Computed values

K₃SiTe₃ (C2/m, no. 12), n-type carriers; HSE06 + spin-orbit coupling; largest ratio of power factor to scattering time at 300 K: 6.1 ×10¹⁰ W/(m K² s); largest ratio of power factor to scattering time at 600 K: 15 ×10¹⁰ W/(m K² s); largest ratio of power factor to scattering time at 900 K: 20 ×10¹⁰ W/(m K² s)
Cd₄SeS₃ (Pmn2₁, no. 31), n-type carriers; r2SCAN + spin-orbit coupling; largest ratio of power factor to scattering time at 300 K: 1.5 ×10¹⁰ W/(m K² s); largest ratio of power factor to scattering time at 600 K: 4.2 ×10¹⁰ W/(m K² s); largest ratio of power factor to scattering time at 900 K: 7.5 ×10¹⁰ W/(m K² s)
Ba₂YInSe₅ (Cmc2₁, no. 36), n-type carriers; HSE06 + spin-orbit coupling; largest ratio of power factor to scattering time at 300 K: 2.3 ×10¹⁰ W/(m K² s); largest ratio of power factor to scattering time at 600 K: 7.3 ×10¹⁰ W/(m K² s); largest ratio of power factor to scattering time at 900 K: 14 ×10¹⁰ W/(m K² s)
Cu₉SbAs₂S₁₂ (I4̄2m, no. 121), positive charge carriers (holes); r2SCAN + spin-orbit coupling (remark: The undoped crystal's own electrons and holes change the coefficient by 10 μV/K or more up to 10²⁰ per cm³ at 300 K, up to 10²⁰ at 600 K and up to 10²¹ at 900 K, and the second set's often at heavier doping and lower temperature too. Those values hang on the overlap, and on giving electrons and holes the same relaxation time. r2SCAN can close a real gap. HSE06 gives these bands a gap of 0.62 eV); largest ratio of power factor to scattering time at 300 K: 12 ×10¹⁰ W/(m K² s); largest ratio of power factor to scattering time at 600 K: 30 ×10¹⁰ W/(m K² s); largest ratio of power factor to scattering time at 900 K: 41 ×10¹⁰ W/(m K² s)